{"formula": "monoclinic Li2HgPuCl8", "sg": "#10", "xc": "r2SCAN+rVV10", "conduction-band effective mass at 6° from [101] [m_e]": 5.0, "conduction-band effective mass at 5° from [10−1] [m_e]": 37}
{"formula": "orthorhombic MoTeSe", "sg": "#58", "xc": "DFT-r2SCAN", "density [g/cm^3]": 6.85, "E_hull (compound itself excluded from the hull) [meV atom⁻¹]": 10, "cohesive energy Ec [eV/atom]": 3.99}
{"formula": "monoclinic Ga2SeS2", "sg": "#9", "xc": "DFT-HSE06", "theoretical minimum vertical gap between the valence and conduction bands [eV]": 2.81, "theoretical band-gap energy (incl. SOC) [eV]": 2.80}
{"formula": "tetragonal TaNb14Fe", "sg": "#123", "xc": "r2SCAN+SOC", "orbital moment per Ta atom (M ∥ c) [Bohr magnetons]": -0.001, "Ta orbital moment for magnetization along the a axis [Bohr magnetons]": -0.004}
{"formula": "tetragonal KAgO", "sg": "#139", "xc": "DFT-r2SCAN", "electron Fröhlich parameter αe": 1.97, "electron polaron binding energy [meV]": 64, "conduction-band polaron mass [m_e]": 0.99, "Fröhlich coupling constant α for holes": 4.50, "polaron binding energy for holes [meV]": 155, "average LO phonon energy [meV]": 32}
{"formula": "hexagonal ZrPtSi", "sg": "#186", "case": "(10-10) facet, 10.9 Å film", "xc": "HSE12s", "remark": "doubtful: it includes the strain energy of another functional's geometry", "γ_surf [J/m²]": 2.10}
{"formula": "triclinic Na4WO5", "sg": "#2", "xc": "DFT-r2SCAN", "electron polaron level depth (E_CBM − ε_pol) [eV]": 2.02, "energy gain on self-trapping of an excess electron [eV]": 0.87}
{"formula": "rhombohedral Zn6P5", "sg": "#167", "xc": "DFT-r2SCAN", "real dielectric function ε1(633 nm)": 12, "imaginary permittivity ε″ at 633 nm": 1.6}